r²SCAN predicts that tetragonal As2La2Sb (P4/nmm, no. 129) has a unit cell volume (10 atoms) of 284.3 Å³ and a volume per atom of 28.43 Å³.
PET-MAD-S 1.6 (machine-learned potential) predicts that Cu7Au (P-6m2) has a unit cell volume (Z = 1) of 98.80 Å³.